Calculated properties

When the point defect Vac_In× (next to 4 As) in Ga2In2PAs3 [No. 156] (32-site supercell, all Δμ = 0 relative to the elemental phases) is calculated with PET-OMAD-S (machine-learned potential), the defect formation energy is 2.7 eV.
We ran r2SCAN+rVV10 on Mo2B (101) (I4/mcm) grown on Rb2CaH4 (001) (I4/mmm) (remark: this method failed a lab check: work of separation) and found that its work of separation per unit area is 1.06 J m-2.